Calculated properties

| compound | symmetry | functional | result |
|---|---|---|---|
| La2Cu3AuAl4 | P-4m2 | r2SCAN | energy above hull 48 meV/atom; cohesive energy 4.24 eV/atom; states at Fermi level 0.64 per eV per atom; unenhanced Sommerfeld coefficient 15.1 mJ/(mol K²); density 6.69 g/cm³; formation energy with spin-orbit coupling -0.517 eV/atom |
| Ca11Ga7 | Fm-3m | r2SCAN | energy above hull 10 meV/atom; cohesive energy 2.82 eV/atom; states at Fermi level 0.48 per eV per atom; unenhanced Sommerfeld coefficient 20.3 mJ/(mol K²); density 3.00 g/cm³ |
| CaNi2In9 | P6/mmm | r2SCAN | energy above hull 71 meV/atom; cohesive energy 2.93 eV/atom; states at Fermi level 0.44 per eV per atom; unenhanced Sommerfeld coefficient 12.4 mJ/(mol K²); density 7.08 g/cm³ |
| AlInSc | P-6m2 | r2SCAN | energy above hull 86 meV/atom; cohesive energy 3.75 eV/atom; states at Fermi level 0.39 per eV per atom; unenhanced Sommerfeld coefficient 2.76 mJ/(mol K²); density 5.08 g/cm³ |
| AlGa2V8 | C2/m | r2SCAN | energy above hull 63 meV/atom; cohesive energy 4.46 eV/atom; states at Fermi level 0.53 per eV per atom; unenhanced Sommerfeld coefficient 13.8 mJ/(mol K²); density 6.23 g/cm³ |
| Co2Sb3 | R-3c | r2SCAN | energy above hull 97 meV/atom; cohesive energy 3.43 eV/atom; states at Fermi level 0.54 per eV per atom; unenhanced Sommerfeld coefficient 6.35 mJ/(mol K²); density 8.39 g/cm³; formation energy with spin-orbit coupling -0.013 eV/atom |
| BaIn3Ir | Pnma | r2SCAN | energy above hull 23 meV/atom; cohesive energy 3.74 eV/atom; states at Fermi level 0.54 per eV per atom; unenhanced Sommerfeld coefficient 6.30 mJ/(mol K²); density 8.63 g/cm³; formation energy with spin-orbit coupling -0.468 eV/atom |
| Ba3Zn11 | Immm | r2SCAN | energy above hull 62 meV/atom; cohesive energy 1.78 eV/atom; states at Fermi level 0.49 per eV per atom; unenhanced Sommerfeld coefficient 16.2 mJ/(mol K²); density 5.95 g/cm³ |
| Ca2Sr5 | C2/m | r2SCAN | energy above hull 25 meV/atom; cohesive energy 1.86 eV/atom; states at Fermi level 0.90 per eV per atom; unenhanced Sommerfeld coefficient 14.84 mJ/(mol K²); density 2.34 g/cm³ |
| Ba10Cu5O17 | P-1 | r2SCAN | energy above hull 40 meV/atom; cohesive energy 4.84 eV/atom; states at Fermi level 0.26 per eV per atom; unenhanced Sommerfeld coefficient 19.8 mJ/(mol K²); density 6.24 g/cm³ |
| Ag3Br8Ru | C222 | r2SCAN+rVV10 | energy above hull 12 meV/atom; cohesive energy 2.70 eV/atom; states at Fermi level 0.50 per eV per atom; unenhanced Sommerfeld coefficient 14.3 mJ/(mol K²); density 5.42 g/cm³ |
| Y4Sb2AsSe | P2/m | r2SCAN+rVV10 | energy above hull 23 meV/atom; cohesive energy 5.28 eV/atom; states at Fermi level 0.23 per eV per atom; unenhanced Sommerfeld coefficient 4.32 mJ/(mol K²); density 5.85 g/cm³; formation energy with spin-orbit coupling -1.688 eV/atom |
| BiMgSn2 | P2_1/m | r2SCAN+rVV10 | energy above hull 110 meV/atom; cohesive energy 2.84 eV/atom; states at Fermi level 0.34 per eV per atom; unenhanced Sommerfeld coefficient 3.20 mJ/(mol K²); density 7.20 g/cm³; formation energy with spin-orbit coupling -0.014 eV/atom |
| ZnPd2AuO6 | Cmmm | r2SCAN | energy above hull 34 meV/atom; cohesive energy 3.65 eV/atom; states at Fermi level 0.12 per eV per atom; unenhanced Sommerfeld coefficient 2.8 mJ/(mol K²); density 8.31 g/cm³; formation energy with spin-orbit coupling -0.647 eV/atom |
| PRhTh | P6_3/mmc | r2SCAN | energy above hull 0.0 meV/atom; cohesive energy 6.37 eV/atom; states at Fermi level 0.33 per eV per atom; unenhanced Sommerfeld coefficient 2.37 mJ/(mol K²); density 10.29 g/cm³; formation energy with spin-orbit coupling -1.451 eV/atom |
| AgCu2Sr2 | Immm | r2SCAN | energy above hull 87 meV/atom; cohesive energy 2.92 eV/atom; states at Fermi level 0.40 per eV per atom; unenhanced Sommerfeld coefficient 4.75 mJ/(mol K²); density 5.65 g/cm³ |